First-principles data

* VO2 [Pnma]: DFT (PBE) ρ 3.48 g/cm^3, energy relative to competing phases 162 meV atom⁻¹, cohesive energy 6.08 eV/atom, electronic density of states at the Fermi level N(EF) 0.34 per eV per atom [experiment: density = 4 g/cm³ (paramontroseite, orthorhombic); VO2 (P21/c): cohesive energy = 5.96 eV per atom (heats of formation)]
* Cs2Mn3Cl12 [P-4m2]: DFT (PBE) ρ 2.61 g/cm^3, energy relative to competing phases 100 meV atom⁻¹, cohesive energy 2.96 eV/atom, electronic density of states at the Fermi level N(EF) 0.21 per eV per atom
* Cs2LiF3 [Cmcm]: DFT (r2SCAN) ρ 4.43 g/cm^3, energy relative to competing phases 51 meV atom⁻¹, cohesive energy 3.84 eV/atom
* baddeleyite-type TaON: DFT (PBE) ρ 10.75 g/cm^3, energy relative to competing phases -18 meV atom⁻¹, cohesive energy 7.42 eV/atom
* K4Se3 [R-3m]: r²SCAN+rVV10 ρ 2.74 g/cm^3, energy relative to competing phases 38 meV atom⁻¹, cohesive energy 2.84 eV/atom
* NH3Cl2 [R3m]: r²SCAN+D4 ρ 1.99 g/cm^3, energy relative to competing phases 161 meV atom⁻¹
* Fe5O6F2 [Imm2]: DFT (r2SCAN) ρ 4.62 g/cm^3, energy relative to competing phases 93 meV atom⁻¹, cohesive energy 5.00 eV/atom
* LiSrBi [F-43m]: DFT (r2SCAN) ρ 4.72 g/cm^3, cohesive energy 2.74 eV/atom